DFT results

At the PET-OMat-S (machine-learned potential) level, gallium monoarsenide (GaAs) (R-3m, rhombohedral) shows a unit-cell volume (hexagonal axes) of 291.2 Å³, a number of formula units Z of 6 and a volume per atom of 24.27 Å³.

According to PBEsol, B7N5P2 (I-4m2, tetragonal) has a unit cell volume (28 atoms) of 205.2 Å³.

According to r²SCAN, MgTiRuIr (F-43m) has a unit cell volume of 232.8 Å³ and a number of atoms in the cell of 16.

At the SevenNet-l3i5 (machine-learned potential) level, Ca2LaGaCu2Se6 (Pm) shows a unit-cell volume (Z = 1) of 294.2 Å³ and a volume per atom of 24.52 Å³.

At the r²SCAN level, rock-salt NaCl (Fm-3m) shows a unit-cell volume of 173.2 Å³ and a number of formula units Z of 4.

At the PBEsol level, TaPb2CGe2 (P3m1, trigonal) shows a cell volume V (6 atoms) of 130.9 Å³.

At the PBEsol level, inverse perovskite barium lithium fluoride shows a volume of the unit cell (Z = 1) of 61.86 Å³ and a volume per atom of 12.37 Å³.

According to r²SCAN+rVV10, Sr2SiSe3S (P21) has a cell volume V of 371.6 Å³ and a number of atoms in the cell of 14.

According to LDA, W3Mo3Rh2 (P-4m2) has a cell volume V of 118.0 Å³, a number of atoms in the cell of 8 and a volume per atom of 14.75 Å³.

At the PBEsol level, NiZrP2 (P4/nmm, tetragonal) shows a volume of the conventional unit cell (Z = 2) of 113.0 Å³.

At the PET-OMAD-S (machine-learned potential) level, Mg4Te7O (R3, rhombohedral) shows a cell volume (hexagonal axes) of 935.1 Å³, a number of formula units Z of 3 and a volume per atom of 25.98 Å³.

At the LAK level, VAu (P4/nmm) shows a volume of the unit cell of 65.45 Å³ and a number of formula units Z of 2.

At the PBE level, RuAg (P-6m2, hexagonal) shows a unit-cell volume (2 atoms) of 31.64 Å³.

According to BEEF-vdW, monazite-type lead(II) chromate has a cell volume of 385.2 Å³ and a number of atoms in the cell of 24.

According to PBE, RuNiSi4 (P4/mmm, tetragonal) has a cell volume V of 85.59 Å³ and a number of formula units Z of 1.

At the MACE-MPA-0 (machine-learned potential) level, IrCo (C2/m, monoclinic) shows a unit cell volume of 102.3 Å³ and a number of formula units Z of 4.

According to r²SCAN, Mn5FeCo6 (Cmmm, orthorhombic) has a volume of the conventional unit cell (Z = 2) of 275.0 Å³.

At the r²SCAN+rVV10 level, erbium monosilicide (ErSi) (Cmcm, orthorhombic) shows a unit cell volume (8 atoms) of 165.2 Å³.

According to r²SCAN, PdCu5Sb3 (Pmmn, orthorhombic) has a unit cell volume (Z = 2) of 297.0 Å³.

At the PBEsol level, Li2La2SnSi2 (Cmc21) shows a unit-cell volume (Z = 4) of 617.3 Å³ and a volume per atom of 22.05 Å³.

According to r²SCAN, CsKPt3Se4 (Fmm2, orthorhombic) has a unit cell volume of 1035 Å³, a number of atoms in the cell of 36 and a volume per atom of 28.74 Å³.

According to PET-OMat-S (machine-learned potential), Pb4GeSn3 (P-43m, cubic) has a unit cell volume of 308.9 Å³, a number of formula units Z of 1 and a volume per atom of 38.61 Å³.

At the PET-OMat-S (machine-learned potential) level, La2Pt8NiPd (P-6m2, hexagonal) shows a unit cell volume of 222.1 Å³ and a number of atoms in the cell of 12.

According to PET-OMat-S (machine-learned potential), Hf2Pb (I4/mcm) has a unit cell volume (12 atoms) of 280.8 Å³.